Formula; Symmetry; System; Method; Remark; Result
CdZnSe2; I-42d; electrons; HSE06 + spin-orbit coupling; -; "Seebeck coefficient at 900 K (doping 1e+18 per cm³) -376 μV/K; Seebeck coefficient at 900 K (doping 1e+19 per cm³) -190 μV/K; Seebeck coefficient at 900 K (doping 1e+20 per cm³) -64 μV/K"
orthorhombic HgNO₃I; Pnma; electron carriers; r2SCAN + spin-orbit coupling; -; "Seebeck coefficient at 900 K (doping 1e+18 per cm³) -710 μV/K; Seebeck coefficient at 900 K (doping 1e+19 per cm³) -512 μV/K; Seebeck coefficient at 900 K (doping 1e+20 per cm³) -314 μV/K; Seebeck coefficient at 900 K (doping 1e+21 per cm³) -124 μV/K"
trigonal IrSF; P3m1; electron carriers; r2SCAN + spin-orbit coupling; The undoped crystal's own electrons and holes change the coefficient by 10 μV/K or more up to 10¹⁸ per cm³ at 900 K, and the second set's often at heavier doping and lower temperature too. Those values hang on the gap, and on giving electrons and holes the same relaxation time. r2SCAN usually makes a gap too narrow. HSE06 gives these bands a gap of 1.90 eV; "Seebeck coefficient at 900 K (doping 1e+18 per cm³) -634 μV/K; Seebeck coefficient at 900 K (doping 1e+19 per cm³) -617 μV/K; Seebeck coefficient at 900 K (doping 1e+20 per cm³) -421 μV/K; Seebeck coefficient at 900 K (doping 1e+21 per cm³) -223 μV/K"
triclinic C₇H₅NO₅Sr; P-1; holes; r2SCAN + spin-orbit coupling; The holes are so heavy that they may hop rather than move in bands, which the calculation assumes; "Seebeck coefficient at 900 K (doping 1e+18 per cm³) 822 μV/K; Seebeck coefficient at 900 K (doping 1e+19 per cm³) 624 μV/K; Seebeck coefficient at 900 K (doping 1e+20 per cm³) 425 μV/K; Seebeck coefficient at 900 K (doping 1e+21 per cm³) 228 μV/K"
SrTe2; I4/mcm; electrons; r2SCAN + spin-orbit coupling; The undoped crystal's own electrons and holes change the coefficient by 10 μV/K or more up to 10¹⁸ per cm³ at 600 K and up to 10¹⁹ at 900 K, and the second set's often at heavier doping and lower temperature too. Those values hang on the gap, and on giving electrons and holes the same relaxation time. r2SCAN usually makes a gap too narrow. HSE06 gives these bands a gap of 0.84 eV; "Seebeck coefficient at 900 K (doping 1e+18 per cm³) -72 μV/K; Seebeck coefficient at 900 K (doping 1e+19 per cm³) -288 μV/K; Seebeck coefficient at 900 K (doping 1e+20 per cm³) -371 μV/K; Seebeck coefficient at 900 K (doping 1e+21 per cm³) -187 μV/K"
monoclinic HgPb₂O₂Cl₂; C2/m; holes; r2SCAN + spin-orbit coupling; -; "Seebeck coefficient at 900 K (doping 1e+18 per cm³) 678 μV/K; Seebeck coefficient at 900 K (doping 1e+19 per cm³) 480 μV/K; Seebeck coefficient at 900 K (doping 1e+20 per cm³) 288 μV/K; Seebeck coefficient at 900 K (doping 1e+21 per cm³) 129 μV/K"
CuAl3Se5; P1; holes; r2SCAN + spin-orbit coupling; -; "Seebeck coefficient at 900 K (doping 1e+18 per cm³) 802 μV/K; Seebeck coefficient at 900 K (doping 1e+19 per cm³) 604 μV/K; Seebeck coefficient at 900 K (doping 1e+20 per cm³) 406 μV/K; Seebeck coefficient at 900 K (doping 1e+21 per cm³) 212 μV/K"
CdAsP; I212121; holes; r2SCAN + spin-orbit coupling; The undoped crystal's own electrons and holes change the coefficient by 10 μV/K or more up to 10¹⁸ per cm³ at 900 K, and the second set's often at heavier doping and lower temperature too. Those values hang on the gap, and on giving electrons and holes the same relaxation time. r2SCAN usually makes a gap too narrow. HSE06 gives these bands a gap of 1.16 eV; "Seebeck coefficient at 900 K (doping 1e+18 per cm³) 358 μV/K; Seebeck coefficient at 900 K (doping 1e+19 per cm³) 461 μV/K; Seebeck coefficient at 900 K (doping 1e+20 per cm³) 271 μV/K; Seebeck coefficient at 900 K (doping 1e+21 per cm³) 102 μV/K"
CeSiO4; I41/amd; holes; r2SCAN + spin-orbit coupling; -; "Seebeck coefficient at 900 K (doping 1e+18 per cm³) 856 μV/K; Seebeck coefficient at 900 K (doping 1e+19 per cm³) 659 μV/K; Seebeck coefficient at 900 K (doping 1e+20 per cm³) 461 μV/K; Seebeck coefficient at 900 K (doping 1e+21 per cm³) 263 μV/K"
orthorhombic InBa; Cmcm; electron carriers; HSE06 + spin-orbit coupling; -; "Seebeck coefficient at 900 K (doping 1e+18 per cm³) -10 μV/K; Seebeck coefficient at 900 K (doping 1e+19 per cm³) -10 μV/K; Seebeck coefficient at 900 K (doping 1e+20 per cm³) -11 μV/K; Seebeck coefficient at 900 K (doping 1e+21 per cm³) -28 μV/K"
HfGeTe; P4/nmm; electrons; HSE06 + spin-orbit coupling; -; Seebeck coefficient at 900 K (doping 1e+21 per cm³) 2 μV/K
Ba2PdH4; Pnma; holes; HSE06 + spin-orbit coupling; -; "Seebeck coefficient at 900 K (doping 1e+18 per cm³) 773 μV/K; Seebeck coefficient at 900 K (doping 1e+19 per cm³) 574 μV/K; Seebeck coefficient at 900 K (doping 1e+20 per cm³) 376 μV/K; Seebeck coefficient at 900 K (doping 1e+21 per cm³) 182 μV/K"
Sr3Ga2P4; Pnnm; holes; HSE06 + spin-orbit coupling; -; "Seebeck coefficient at 900 K (doping 1e+18 per cm³) 602 μV/K; Seebeck coefficient at 900 K (doping 1e+19 per cm³) 412 μV/K; Seebeck coefficient at 900 K (doping 1e+20 per cm³) 223 μV/K; Seebeck coefficient at 900 K (doping 1e+21 per cm³) 80 μV/K"
NbFeSb; F-43m; electrons; r2SCAN + spin-orbit coupling; The undoped crystal's own electrons and holes change the coefficient by 10 μV/K or more up to 10¹⁸ per cm³ at 600 K and up to 10¹⁹ at 900 K, and the second set's often at heavier doping and lower temperature too. Those values hang on the gap, and on giving electrons and holes the same relaxation time. HSE06 gives these bands a gap of 1.25 eV; "Seebeck coefficient at 900 K (doping 1e+18 per cm³) -241 μV/K; Seebeck coefficient at 900 K (doping 1e+19 per cm³) -374 μV/K; Seebeck coefficient at 900 K (doping 1e+20 per cm³) -223 μV/K; Seebeck coefficient at 900 K (doping 1e+21 per cm³) -86 μV/K"
cubic MgSrBaTeO₆; F-43m; holes; HSE06 + spin-orbit coupling; -; "Seebeck coefficient at 900 K (doping 1e+18 per cm³) 838 μV/K; Seebeck coefficient at 900 K (doping 1e+19 per cm³) 640 μV/K; Seebeck coefficient at 900 K (doping 1e+20 per cm³) 441 μV/K; Seebeck coefficient at 900 K (doping 1e+21 per cm³) 244 μV/K"
rhombohedral In₄CdSb₄Se; R3m; holes; r2SCAN + spin-orbit coupling; The undoped crystal's own electrons and holes change the coefficient by 10 μV/K or more up to 10¹⁸ per cm³ at 300 K, up to 10¹⁹ at 600 K and up to 10²⁰ at 900 K, and the second set's often at heavier doping and lower temperature too. Those values, of which some even have their sign reversed, hang on the gap, and on giving electrons and holes the same relaxation time. r2SCAN can close a real gap. HSE06 gives these bands a gap of 0.09 eV; "Seebeck coefficient at 900 K (doping 1e+18 per cm³) -52 μV/K; Seebeck coefficient at 900 K (doping 1e+19 per cm³) 29 μV/K; Seebeck coefficient at 900 K (doping 1e+20 per cm³) 131 μV/K"